DFT results

formula	symmetry	system	functional	remark	result
Mg2ZnP2	#156	Zn antisite on the P site, at (0, 0, 0.61), Wyckoff 1a	HSE06	further charges may be stable	(3+/+) thermodynamic transition level above the valence band edge 0.54 eV; (3+/+) thermodynamic transition level below the conduction band edge 1.11 eV; (+/0) thermodynamic transition level above the valence band edge 0.86 eV; (+/0) thermodynamic transition level below the conduction band edge 0.79 eV; (0/-) thermodynamic transition level above the valence band edge 0.99 eV; (0/-) thermodynamic transition level below the conduction band edge 0.66 eV
wolframite-type manganese molybdate	-	at T = 300 K	r²SCAN+U	-	third-order anharmonic force in classically sampled thermal configurations as a percent of the harmonic force 15; percent of heat-carrying phonon scattering due to four-phonon processes 6; off-diagonal contribution to lattice thermal conductivity in percent 8
wurtzite AlN	P63mc	interstitial N next to interstitial N	HSE06	the host may rearrange around N_i–N_i(-4); N_i–N_i(-4) may not be converged	metastable (3-/4-) thermodynamic transition level above the valence band edge 4.46 eV; metastable (3-/4-) thermodynamic transition level below the conduction band edge 1.14 eV
YPSe4	#2	external pressure of 0.5 GPa	rVV10	-	lowest q = 0 optical phonon frequency ν_opt (minus sign if imaginary) 51.50 cm^-1
amorphous Si60Mg40 oxynitride with 51% N	-	-	r²SCAN+rVV10	a learned potential made the glass	harmonic phonon specific heat at 100 K 0.230 kJ/(kg K); harmonic phonon specific heat at 150 K 0.401 kJ/(kg K); harmonic phonon specific heat at 200 K 0.548 kJ/(kg K); harmonic phonon specific heat at 250 K 0.671 kJ/(kg K); harmonic phonon specific heat at 300 K 0.770 kJ/(kg K); harmonic phonon specific heat at 400 K 0.913 kJ/(kg K)
Ag2AlAsS4	P1	-	r2SCAN	-	ΔE_hull 104 meV/atom; atomization energy per atom 3.44 eV per atom; theoretical density 4.09 g cm⁻³
CuScTiS4	Imma	-	r2SCAN	-	heat of formation -1.52 eV per atom
NiAs-type chromium monotelluride	#194	-	r2SCAN	-	mean Cr on-site force constant 65 N/m; mean Te on-site force constant 80 N/m